Computed values

Formula	Symmetry	Case	Method	Remark	Electron band mass [m₀]	experiment
tetragonal lanthanum fluoride selenide	-	-	DFT (LDA)	-	0.42	-
Mg2AgGaTe3Se	Cc, #9	-	MS1	-	0.15	-
Li4FeSbPo2O12	P1, #1	-	DFT-r2SCAN	-	0.76	-
beta-silicon nitride	P63/m, #176	-	DFT (LDA)	-	0.49	Si3N4 (amorphous): electron mass 0.5 m_e (film, approximate value)
indium gallium selenide (InGaSe3)	Cc, #9	-	rev-vdW-DF2	-	0.12	-
In2Zr3OF12	R-3m	-	DFT-r2SCAN	-	31.00	-
silver chromium tin chloride (AgCrSnCl6)	P312, #149	-	r2SCAN+U+rVV10	-	1.90	-
Na2Ni(CN)4·3H2O	P-1, #2	-	r2SCAN+rVV10	-	1.50	-
Te3SeO8	Pm, #6	-	HSE06+D3(BJ)	doubtful	0.89	-
LaBiSc2O6	Pmn21	on the lattice of LaBiIn2O6	DFT-r2SCAN	-	1.19	-
lanthanum aluminum sulfide (LaAlS3)	Pna21, #33	-	DFT-r2SCAN	-	2.00	-
nickel aluminate	Cm, #8	-	r2SCAN+U	-	18.00	-
strontium molybdate(IV)	P-1, #2	-	r2SCAN+U	-	1.50	-
sodium ferrate(IV)	P-1, #2	-	DFT-r2SCAN	-	9.30	-
Zr-Au-Ga compound ZrAuGa	F-43m, #216	-	r2SCAN-L	-	0.43	-
Ga2SiF6	Fm-3m, #225	-	DFT-r2SCAN	-	0.62	-
rubidium magnesium cadmium antimonide (RbMg2Cd2Sb3)	P-4m2, #115	-	r2SCAN+rVV10	-	0.27	-
barium samarium telluride (BaSm2Te4)	Pnma, #62	-	r2SCAN+rVV10	-	0.46	-
cesium lead bromide	P4/mbm, #127	-	optB86b-vdW	-	0.24	-
1:2 ordered perovskite barium calcium tantalate	-	-	DFT-r2SCAN	-	0.88	-
Li2SrGeSe4	I-42m	-	DFT-PBEsol	-	0.36	-
mercury indium sulfide	I-4, #82	-	DFT-r2SCAN	-	0.19	-
Cd(H2PO3)2·H2O	P-1, #2	-	r2SCAN+rVV10	-	1.50	-
CuMgAuO4	Imma	-	DFT-r2SCAN	-	1.50	-